{"compound": "Y4RhAg3", "space_group": "P4/mmm", "method": "r2SCAN", "CIELAB lightness L*": 70, "CIELAB a*": 6, "b* coordinate in CIELAB colour space": 6, "chroma in the CIE L*a*b* colour space": 9}